compound, space group, functional, overall single-axis fraction of the CBM spin texture (r2SCAN) [%], valley splitting at the valence band maximum (r2SCAN) [meV]
orthorhombic LiTl₂CuSiTe₄, Ima2, r2SCAN with spin-orbit coupling, 50, 3